According to r2SCAN meta-GGA, CoFeP$_{2}$Sr (No. 119) has a V$_{zz}$(Co) of -1.12 ×10²¹ V/m², a η of the EFG at Co of 0.00, a Co NQCC (absolute value) of 11.3 MHz, a highest nuclear quadrupole resonance frequency of cobalt of 2.43 MHz, a V$_{zz}$(P) of 0.92 ×10²¹ V/m² and a η of the EFG at P of 0.15.
At the GGA-PBEsol level, Nb$_{2}$NiOsSn$_{2}$ (No. 122) (remark: doubtful: the gap is so narrow that the bands may be inverted) shows an electron effective mass of 0.74 m₀.
According to HSE06 hybrid DFT, substitutional La on the Sr site (LaSr) in Cu$_{2}$O$_{7}$Sr$_{4}$ (No. 14) (site 4e at 0.29 0.22 0.21) (remark: further charges may be stable) has a (+/0) defect level above the top of the valence band of 1.68 eV and a (+/0) defect level below the bottom of the conduction band of 0.49 eV.
According to r2SCAN meta-GGA, WRuB (C2/m) has a DOS at the Fermi level (SOC included) of 0.49 per eV per atom and an atomisation energy per atom including spin-orbit effects of 6.87 eV per atom.
According to r2SCAN+rVV10, Y2ZrSe5 (Cmcm) has an a-axis electron effective mass of 0.62 m₀, a m$_{e}$* along b of 1.6 m₀ and an electron effective mass along the c axis of 2.1 m₀.
At the r2SCAN meta-GGA level, Nb$_{5}$Ru (No. 123) shows a wavenumber of the lowest-lying optical phonon at the Brillouin zone centre (negative if imaginary) of 78.88 1/cm.
At the r2SCAN+rVV10 level, C$_{13}$H$_{7}$ClF$_{3}$NO$_{2}$S (No. 2) shows an energy offset between the first and second valence bands of 0.14 eV.
According to r2SCAN meta-GGA, As$_{3}$B$_{2}$Ga (No. 44) has a cell length a of 3.560 Å, a cell length b of 10.74 Å, a lattice parameter c of 5.128 Å, a crystallographic density D$_{x}$ of 5.353 g/cc and a mean nearest-neighbour (NN) spacing of 2.136 Å.
According to r2SCAN meta-GGA, Al (No. 194) has a ratio of the second-largest to the largest principal plasma energy of 0.92, a flat-surface absorptance averaged over the solar spectrum of 9 %, a daylight transmittance at a film thickness of 10 nm of 8 %, a −ε$_{1}$/ε$_{2}$ at 633 nm of 2.51, a R(633 nm) of 91 % and a difference in reflectivity between polarization directions at a wavelength of 633 nm of 1 points.
According to DD-r2SCANH, GaMgRhTi (No. 216) has a theoretical bandgap energy of 1.07 eV.
Measurements on unstrained O2Si (amorphous, fused silica) find a band gap of 9.0 eV (298 K). At the HSE06 hybrid DFT level, beta-cristobalite O$_{2}$Si (No. 122) (+3% shear strain between [110] and [001]) shows a theoretical bandgap energy of 7.54 eV.
According to r2SCAN meta-GGA, Ag$_{4}$Al$_{4}$Mg$_{5}$ (No. 87) has an electronic density of states at the Fermi level N(E$_{F}$) of 0.32 per eV per atom.